{"compound": "Ta3V3C", "space_group": "Fd-3m", "method": "PBEsol, quasi-harmonic to first order, at constant pressure, with the electrons' part, if any", "heat capacity at constant pressure at 300 K by PBEsol [J/(mol K)]": 156.1}
{"compound": "TlGaTe2", "space_group": "I4/mcm", "method": "PBEsol, quasi-harmonic to first order, at constant pressure, with the electrons' part, if any", "heat capacity at constant pressure at 300 K by PBEsol [J/(mol K)]": 101.6}
{"compound": "anti-Th3P4-type Bi3La4", "method": "PBEsol, quasi-harmonic to first order, at constant pressure, with the electrons' part, if any", "heat capacity at constant pressure at 300 K by PBEsol [J/(mol K)]": 180.6}
{"compound": "Ru3W", "space_group": "P63/mmc, No. 194", "method": "PBEsol, quasi-harmonic to first order, at constant pressure, with the electrons' part, if any", "heat capacity at constant pressure at 300 K by PBEsol [J/(mol K)]": 97.6}
{"compound": "VMnGa5", "space_group": "Cmmm", "method": "PBEsol, quasi-harmonic to first order, at constant pressure, with the electrons' part, if any", "heat capacity at constant pressure at 300 K by PBEsol [J/(mol K)]": 170.1}
{"compound": "Ag2SiS3", "space_group": "P21/c, No. 14", "method": "PBEsol, quasi-harmonic to first order, at constant pressure, with the electrons' part, if any", "heat capacity at constant pressure at 300 K by PBEsol [J/(mol K)]": 135.6}
{"compound": "Os3W", "space_group": "P63/mmc, No. 194", "method": "PBEsol, quasi-harmonic to first order, at constant pressure, with the electrons' part, if any", "heat capacity at constant pressure at 300 K by PBEsol [J/(mol K)]": 98.0}